First-principles data

| Formula | Space group | Theory | Unit cell volume (hexagonal axes) [Å³] | Number of atoms in the cell | Volume per atom [Å³] |
|---|---|---|---|---|---|
| Zn2SnSiO6 | R3 | MACE-MPA-0+D3(BJ) (machine-learned potential) | 311.1 | 30 | 10.37 |